Q: What does HSE06 with spin–orbit coupling give for holes in MgGeP2 in P-4m2?
A: The maximum PF/τ at 300 K is 39 ×10¹⁰ W/(m K² s), the maximum PF/τ at 600 K is 90 ×10¹⁰ W/(m K² s) and the maximum PF/τ at 900 K is 120 ×10¹⁰ W/(m K² s).

Q: What does DFT (r2SCAN) give for NbVCo2Si2 in Pm, No. 6?
A: The Co–Si nearest-neighbor distance is 2.29 angstrom, the V–Co nearest-neighbor distance is 2.31 angstrom and the Nb–Co nearest-neighbor distance is 2.40 angstrom.

Task: estimate the DFT (r2SCAN) result for strontium tellurate in I41/a, No. 88.
Answer: G 36.5 GPa, Young's modulus of elasticity 94.0 GPa, Poisson ratio (ν) 0.29, density 5.20 g/cm3, K 73.1 GPa and universal anisotropy index A^U 0.54

Q: What does r2SCAN+rVV10 give for C16H14N2O4 in P-1, No. 2?
A: The electron effective mass m* is 1.80 mₑ.

Task: estimate the DFT (r2SCAN) result for Sr2AlO4 in I4/mmm, No. 139.
Answer: formation energy -2.9 eV/atom

Task: estimate the DFT (r2SCAN) result for a disordered solid solution of Cu2Cd0.5Mg0.5SiSe4 in Pmn21, No. 31.
Answer: ΔH_mix 0.4 meV atom⁻¹, interaction parameter Ω 0.013 eV per shared site, density 5.05 g/cm3 and (V − V_Vegard)/V_Vegard 0.0 %

Task: estimate the DFT (r2SCAN) result for ScMgCu2 in Fm-3m, No. 225.
Answer: stiffness matrix element C11 125 GPa, stiffness matrix element C12 69.2 GPa and stiffness matrix element C44 56.9 GPa

Task: estimate the r2SCAN with spin–orbit coupling result for holes in La2Pd2O5 in P42/m (remark: The undoped crystal's own electrons and holes change the coefficient by 10 μV/K or more up to 10¹⁸ per cm³ at 900 K, and the second set's often at heavier doping and lower temperature too. Those values hang on the gap, and on giving electrons and holes the same relaxation time. r2SCAN usually makes a gap too narrow. HSE06 gives these bands a gap of 2.84 eV; The holes are so heavy that they may hop rather than move in bands, which the calculation assumes).
Answer: maximum PF/τ at 300 K 6.8 ×10¹⁰ W/(m K² s), maximum PF/τ at 600 K 8.3 ×10¹⁰ W/(m K² s) and maximum PF/τ at 900 K 9.5 ×10¹⁰ W/(m K² s)

Q: What does DFT (r2SCAN) give for Na2PdNiH6 in P-3m1, No. 164?
A: The computed band gap is 0.0 eV.

Task: estimate the DFT (r2SCAN) result for dilute Ti-site Nb (NbTi) in rocksalt titanium monocarbide in Fm-3m, No. 225.
Answer: dissolution energy at saturation -0.11 eV and ΔV 2.4 Å³ per solute atom

Task: estimate the DFT (r2SCAN) result for Ag2CuAsSe4 in I-42m.
Answer: formation energy -0.1 eV/atom

Task: estimate the hybrid DFT (HSE06) result for LaAg in Pm-3m, No. 221 (same cell size and shape as LaIn).
Answer: electronic density of states near the Fermi level (within about 0.2 eV) 0.679 states/eV per atom and mean Fermi velocity ⟨v_F⟩ 6.043 10⁵ m/s

Q: What does AM05 give for cadmium metastannate in Cmcm, No. 63?
A: The lowest ω_opt(Γ) (< 0 if imaginary) is 66.99 cm⁻¹.

Q: What does DFT (PBEsol) give for ScGe3 in Cmcm, No. 63?
A: The density is 6.08 g/cm3, the signed distance to the hull of all other phases (positive above) is 13 meV atom⁻¹ and the total DOS at the Fermi energy is 0.34 per eV per atom.

Task: estimate the hybrid DFT (HSE06) result for PbZnSiO4 in Pna21.
Answer: computed band gap 4.3 eV

Q: What does DFT (r2SCAN) give for the O 1s core level of Ba3MgRuIrO9 in P-3m1, No. 164 (reference: IrO2, in space group 136)?
A: The binding energy below the valence band edge is 528.71 eV, the XPS chemical shift is -1.29 eV, the core-level binding energy shift due to initial-state effects is -1.58 eV and the final-state contribution to the core-level shift is 0.29 eV.